Formula; Space group; Case; Functional; Remark; Result; measured
AlSi2Y2; Immm, orthorhombic; -; optB88-vdW; -; D(E) averaged from about 0.2 eV below to about 0.2 eV above E_F 0.503 states/eV per atom; -
Cu2VZn; P4/mmm, tetragonal; -; r2SCAN; -; "D(E) averaged from about 0.2 eV below to about 0.2 eV above E_F 0.680 states/eV per atom; mean carrier speed at the Fermi energy 4.492 10⁵ m/s; direction-averaged ω_p 6.372 eV; bare in-plane plasma frequency ω_p,ab 7.033 eV; bare c-axis plasma frequency ω_p,c 4.781 eV; orientationally averaged ρλ figure of merit 6.826 10⁻¹⁶ Ω m²"; -
CoMgGe; P4/nmm; on the lattice of CoGaGe; PBEsol; -; "D(E) averaged from about 0.2 eV below to about 0.2 eV above E_F 0.645 states/eV per atom; electron spin polarization in an energy window around E_F 14.28 %; highest spin magnetic moment among all atomic sites 0.261 Bohr magnetons"; -
ScSn; Cmcm, orthorhombic; -; r2SCAN+D3(BJ)-ATM; -; "D(E) averaged from about 0.2 eV below to about 0.2 eV above E_F 0.548 states/eV per atom; mean carrier speed at the Fermi energy 4.533 10⁵ m/s; direction-averaged ω_p 3.670 eV; orientationally averaged ρλ figure of merit 17.84 10⁻¹⁶ Ω m²"; -
Heusler MnCo2Si; Fm-3m; -1% biaxial strain in the (111) plane; HSE06; -; "D(E) averaged from about 0.2 eV below to about 0.2 eV above E_F 0.193 states/eV per atom; electron spin polarization in an energy window around E_F 74.09 %; highest spin magnetic moment among all atomic sites 3.409 Bohr magnetons"; unstrained MnCo2Si (L21, Fm-3m): ordered moment 3.6 μB (for Mn)
Sc2Cu3In2; R-3m; -; r2SCAN; -; D(E) averaged from about 0.2 eV below to about 0.2 eV above E_F 0.615 states/eV per atom; -
Hf2N5NbTi2; R-3m, rhombohedral; -; r2SCAN+SOC; -; D(E) averaged from about 0.2 eV below to about 0.2 eV above E_F 0.345 states/eV per atom; -
AsCuY; P-6m2, hexagonal; -; r2SCAN; -; "D(E) averaged from about 0.2 eV below to about 0.2 eV above E_F 0.436 states/eV per atom; mean carrier speed at the Fermi energy 4.779 10⁵ m/s; direction-averaged ω_p 3.880 eV; bare in-plane plasma frequency ω_p,ab 3.964 eV; bare c-axis plasma frequency ω_p,c 3.708 eV; orientationally averaged ρλ figure of merit 16.60 10⁻¹⁶ Ω m²"; -
Tl2NiH4; I4/mmm; -; LDA; -; D(E) averaged from about 0.2 eV below to about 0.2 eV above E_F 0.241 states/eV per atom; -
ZrHfNiSi3; Amm2; -; MS-B86bl; -; D(E) averaged from about 0.2 eV below to about 0.2 eV above E_F 0.554 states/eV per atom; -
Al8CuRh2(010) surface; C2/m, monoclinic; slab thickness = 20.4 Å; r2SCAN; -; D(E) averaged from about 0.2 eV below to about 0.2 eV above E_F 0.321 states/eV per atom; -
Mo3Re2S7Te3; Cm, monoclinic; 2D sheet, number of layers: 2; LDA; -; D(E) averaged from about 0.2 eV below to about 0.2 eV above E_F 0.184 states/eV per atom; -
NbSeTe; R3m; sheet, 2 layers; r2SCAN+D3(BJ); -; D(E) averaged from about 0.2 eV below to about 0.2 eV above E_F 0.981 states/eV per atom; -
Al2Au2GaNiTi3; Amm2, orthorhombic; -; PBEsol; -; "D(E) averaged from about 0.2 eV below to about 0.2 eV above E_F 0.789 states/eV per atom; G_VRH 57.32 GPa; aggregate Young's modulus Y (VRH) 152.2 GPa; ν_VRH 0.327; longitudinal sound velocity v_l (polycrystalline) 5.074 km/s; transverse elastic wave velocity in the polycrystal 2.571 km/s"; -
AsIrLa; I4_1md, tetragonal; +2% equibiaxial strain in (100); revTPSS; -; D(E) averaged from about 0.2 eV below to about 0.2 eV above E_F 0.575 states/eV per atom; -
Ir2TaTi; Pm, monoclinic; -; LDA; -; "D(E) averaged from about 0.2 eV below to about 0.2 eV above E_F 0.742 states/eV per atom; mean carrier speed at the Fermi energy 3.604 10⁵ m/s"; -
CaGe4Mg2SrZn2; C222, orthorhombic; +2% axial strain in the [001] direction; MS-B86bl; -; D(E) averaged from about 0.2 eV below to about 0.2 eV above E_F 0.290 states/eV per atom; -
As2Ga5N2P; R3m, rhombohedral; -; r2SCAN; -; D(E) averaged from about 0.2 eV below to about 0.2 eV above E_F 0.068 states/eV per atom; -
SrCu2O3; Cmmm; +3% uniaxial strain along [001]; r2SCAN; -; "D(E) averaged from about 0.2 eV below to about 0.2 eV above E_F 0.307 states/eV per atom; E(ε) − E(0) 3.317 meV/atom; tension-positive uniaxial stress 2.949 GPa"; -
CoP2Ru(001) surface; P2_1/m, monoclinic; slab thickness = 17.3 Å; HSE06; -; D(E) averaged from about 0.2 eV below to about 0.2 eV above E_F 0.187 states/eV per atom; -
Ag3Al2Cu3; P-62m, hexagonal; lattice fixed to that of Au3Ag3Al2; LAK; -; D(E) averaged from about 0.2 eV below to about 0.2 eV above E_F 0.246 states/eV per atom; -
AuSbSn2; R3m, rhombohedral; -; HSE06; -; "D(E) averaged from about 0.2 eV below to about 0.2 eV above E_F 0.452 states/eV per atom; mean carrier speed at the Fermi energy 9.019 10⁵ m/s"; -
Co2NiSi6; P-3m1; -; LDA; -; D(E) averaged from about 0.2 eV below to about 0.2 eV above E_F 0.217 states/eV per atom; -
BaCuTe2; I-4m2, tetragonal; -; HSE06; -; "D(E) averaged from about 0.2 eV below to about 0.2 eV above E_F 0.439 states/eV per atom; mean carrier speed at the Fermi energy 4.659 10⁵ m/s"; -
B1 zirconium nitride; -; +6.75% [001]/[110] shear strain; HSE06; -; "D(E) averaged from about 0.2 eV below to about 0.2 eV above E_F 0.263 states/eV per atom; mean carrier speed at the Fermi energy 12.13 10⁵ m/s; shear stress σ_s 9.247 GPa"; -
alpha-Cr2Ti; -; at a pressure of 16 GPa; optB88-vdW; -; D(E) averaged from about 0.2 eV below to about 0.2 eV above E_F 0.549 states/eV per atom; -
Mo2Se6Ti; C2/m, monoclinic; -; MS-B86bl; doubtful; D(E) averaged from about 0.2 eV below to about 0.2 eV above E_F 0.262 states/eV per atom; -
Ca4GaSb; P4/mmm, tetragonal; -; LDA (VWN); -; D(E) averaged from about 0.2 eV below to about 0.2 eV above E_F 0.420 states/eV per atom; -
CsFe2As2; I4/mmm; -; optB88-vdW; -; "D(E) averaged from about 0.2 eV below to about 0.2 eV above E_F 0.814 states/eV per atom; electron spin polarization in an energy window around E_F -63.05 %; highest spin magnetic moment among all atomic sites 0.839 Bohr magnetons"; -
ZnRhH6; R-3; -; TM; -; D(E) averaged from about 0.2 eV below to about 0.2 eV above E_F 0.115 states/eV per atom; -
Ba3LaAu4; P4/mmm; -; r2SCAN; -; D(E) averaged from about 0.2 eV below to about 0.2 eV above E_F 0.827 states/eV per atom; -
Nb2Si; P-62m; -; PBEsol; -; D(E) averaged from about 0.2 eV below to about 0.2 eV above E_F 0.911 states/eV per atom; -